At the GGA-PBEsol level, ScPt₅Sn₂ intermetallic (space group I4/mmm) shows a V/N of 16.7 Å³ per atom.